Calculations on Ca2Rh (space group I4/mmm) with r²SCAN+rVV10 yield an E_hull of 40 meV atom⁻¹, a cohesive energy of 3.70 eV atom⁻¹, an electronic DOS g(EF) of 0.49 per eV per atom, an unenhanced Sommerfeld coefficient γ of 3.45 mJ/(mol K²) and a mass per unit volume of 3.83 g cm⁻³.
With r2SCAN, we obtain for NiPd5Zn2 (space group Pbam) an E_hull of 44 meV atom⁻¹, a cohesive energy of 3.83 eV atom⁻¹, an electronic DOS g(EF) of 0.42 per eV per atom, an unenhanced Sommerfeld coefficient γ of 7.92 mJ/(mol K²) and a mass per unit volume of 10.64 g cm⁻³.
With r2SCAN, we obtain for Ni3Ti5 (space group I4/mcm) an E_hull of 50 meV atom⁻¹, a cohesive energy of 4.93 eV atom⁻¹, an electronic DOS g(EF) of 1.27 per eV per atom, an unenhanced Sommerfeld coefficient γ of 24.00 mJ/(mol K²) and a mass per unit volume of 6.02 g cm⁻³.
With r2SCAN, we obtain for AlCo2Ge2 (space group P-3m1) an E_hull of 81 meV atom⁻¹, a cohesive energy of 4.34 eV atom⁻¹, an electronic DOS g(EF) of 0.34 per eV per atom, an unenhanced Sommerfeld coefficient γ of 4.00 mJ/(mol K²) and a mass per unit volume of 7.28 g cm⁻³.
With r2SCAN, we obtain for AlInY3 (space group Cmcm) an E_hull of 99 meV atom⁻¹, a cohesive energy of 4.07 eV atom⁻¹, an electronic DOS g(EF) of 0.57 per eV per atom, an unenhanced Sommerfeld coefficient γ of 6.70 mJ/(mol K²) and a mass per unit volume of 5.07 g cm⁻³.
With r2SCAN, we obtain for Fe8Nb3Y (space group P3m1) an E_hull of 49 meV atom⁻¹, a cohesive energy of 5.04 eV atom⁻¹, an electronic DOS g(EF) of 0.77 per eV per atom, an unenhanced Sommerfeld coefficient γ of 21.8 mJ/(mol K²) and a mass per unit volume of 7.80 g cm⁻³.
With r2SCAN, we obtain for Pd4Si3Y2Zn (space group P-4m2) an E_hull of 34 meV atom⁻¹, a cohesive energy of 4.90 eV atom⁻¹, an electronic DOS g(EF) of 0.46 per eV per atom, an unenhanced Sommerfeld coefficient γ of 10.8 mJ/(mol K²) and a mass per unit volume of 7.23 g cm⁻³.
Calculations on BiNaPb (space group Cmc21) with r²SCAN+rVV10 yield an E_hull of 1 meV atom⁻¹, a cohesive energy of 2.52 eV atom⁻¹, an electronic DOS g(EF) of 0.20 per eV per atom, an unenhanced Sommerfeld coefficient γ of 1.38 mJ/(mol K²), a mass per unit volume of 7.68 g cm⁻³ and a ΔEf with SOC of -0.262 eV atom⁻¹.
Calculations on Mg5Pd2 (space group P63/mmc) with r2SCAN yield an E_hull of 0.0 meV atom⁻¹, a cohesive energy of 2.86 eV atom⁻¹, an electronic DOS g(EF) of 0.38 per eV per atom, an unenhanced Sommerfeld coefficient γ of 6.23 mJ/(mol K²) and a mass per unit volume of 4.20 g cm⁻³.
With r2SCAN, we obtain for La2C2Se (space group C2/c) an E_hull of 0.0 meV atom⁻¹, a cohesive energy of 6.27 eV atom⁻¹, an electronic DOS g(EF) of 0.27 per eV per atom, an unenhanced Sommerfeld coefficient γ of 3.20 mJ/(mol K²) and a mass per unit volume of 5.77 g cm⁻³.
With r2SCAN, we obtain for Ag2BaInPd (space group Imm2) an E_hull of 81 meV atom⁻¹, a cohesive energy of 3.22 eV atom⁻¹, an electronic DOS g(EF) of 0.48 per eV per atom, an unenhanced Sommerfeld coefficient γ of 5.70 mJ/(mol K²) and a mass per unit volume of 7.74 g cm⁻³.
With r2SCAN, we obtain for ordered Ba0.1875Ca0.8125 (space group Amm2) an E_hull of 24 meV atom⁻¹, a cohesive energy of 2.05 eV atom⁻¹, an electronic DOS g(EF) of 0.96 per eV per atom, an unenhanced Sommerfeld coefficient γ of 2.26 mJ/(mol K²) and a mass per unit volume of 2.06 g cm⁻³.